Calculations on the random-alloy phase of WS1.5Se0.5 [P63/mmc] with HSE06 yield an E_c(K) − E_VBM of 1.70 eV.
With HSE06, we obtain for the random-alloy phase of La0.65Y0.35NbO4 [C2/c] a separation between the VBM and the conduction-band edge close to wave vector (0.11, 0.01, 0.38) of 5.36 eV, a separation between the VBM and the conduction-band edge close to wave vector (0.01, 0, 0.31) of 5.45 eV and a separation between the VBM and the conduction-band edge close to wave vector (0.8, 0, −0.34) of 5.55 eV.